Calculated properties

With vdW-DF, we obtain for tetragonal Ca2CuInS4 (space group I-42m) a volume of 27.9 Å³ per atom.